Compound, Space group, Method, Result
B2 nickel beryllide, -, r2SCAN, volume of the conventional unit cell (2 atoms) 17.34 Å³
MgMnGe, P4/nmm, MACE-MPA-0 (machine-learned potential), volume of the conventional unit cell (6 atoms) 100.5 Å³; volume per atom 16.75 Å³
BrO6P2Pm, No. 4, r2SCAN+rVV10, volume of the conventional unit cell 951.0 Å³; number of formula units Z 6; volume per atom 15.85 Å³
CaGa3InTi2, No. 42, SCAN+rVV10, volume of the conventional unit cell 519.1 Å³; number of atoms in the cell 28; volume per atom 18.54 Å³